First-principles data

According to r²SCAN, trigonal Zn2AgRb3F9 in No. 164 has a cell volume (Z = 1) of 220.8 Å³.
At the r²SCAN+rVV10 level, orthorhombic Ag2SiSeS2 in No. 36 shows a cell volume V (Z = 4) of 531.4 Å³.
According to PBEsol, tetragonal Cu8NiSb3 in No. 119 has a cell volume (Z = 2) of 335.5 Å³ and a volume per atom of 13.98 Å³.
At the r²SCAN level, rhombohedral perovskite LaGaO3 shows a cell volume V (hexagonal axes) of 353.7 Å³ and a number of atoms in the cell of 30.
According to r²SCAN+rVV10, KEuPSe4 in P21/m has a unit cell volume (14 atoms) of 398.2 Å³.
At the r²SCAN+rVV10 level, monoclinic RbHC4O4Cl6 in No. 15 shows a volume of the unit cell (Z = 4) of 1153 Å³.
At the MACE-MPA-0 (machine-learned potential) level, rhombohedral YKS2 in No. 166 shows a volume of the conventional unit cell (hexagonal axes, 12 atoms) of 315.7 Å³ and a volume per atom of 26.31 Å³.
According to revPBE, stannite-type copper cobalt tin sulfide has a conventional cell volume (Z = 2) of 323.5 Å³.
At the PBEsol level, cubic Al3Co in No. 221 shows a unit cell volume (Z = 1) of 53.49 Å³.
At the r²SCAN+rVV10 level, PdTeI6 in C2/m shows a volume of the conventional unit cell of 631.8 Å³ and a number of atoms in the cell of 16.
According to SevenNet-l3i5 (machine-learned potential), monoclinic Ga2CoFe in No. 12 has a conventional cell volume (8 atoms) of 98.12 Å³.
According to HSE12s, orthorhombic PdSr3As4 in No. 71 has a cell volume V (16 atoms) of 435.8 Å³.
According to BLYP, spinel FeCr2S4 in Fd-3m has a cell volume of 1032 Å³ and a number of formula units Z of 8.
At the r²SCAN level, tetragonal Sr2LiSbO in No. 123 shows a unit-cell volume (5 atoms) of 116.7 Å³.
At the r²SCAN level, orthorhombic NbZr2C3 in No. 62 shows a unit cell volume of 297.4 Å³ and a number of atoms in the cell of 24.
According to SevenNet-l3i5 (machine-learned potential), orthorhombic AlY2N3 in No. 71 has a unit cell volume of 154.9 Å³ and a number of atoms in the cell of 12.